DFT results

Sr2Zn5Si3 (space group P4mm); DFT (r2SCAN); resistivity × MFP, worst axis 62.8 ×10⁻¹⁶ Ω m²
ScPd15Cu4 (space group P4/mmm); DFT (r2SCAN); resistivity × MFP, worst axis 13.4 ×10⁻¹⁶ Ω m²
Ca2AgSi2 (space group C2/m); DFT (r2SCAN); resistivity × MFP, worst axis 50.3 ×10⁻¹⁶ Ω m²
Pu2Ir5B4 (space group Fmmm); DFT (r2SCAN); resistivity × MFP, worst axis 99.1 ×10⁻¹⁶ Ω m²; spin polarisation of the current -23 %